AgBi6O4(AsO4)4 [P-1] was studied in r2SCAN meta-GGA, where its energy above hull equals 0.0 meV/atom, its cohesive energy equals 4.08 eV/atom, its density equals 7.34 g/cm³ and its formation energy with spin-orbit coupling equals -1.244 eV/atom.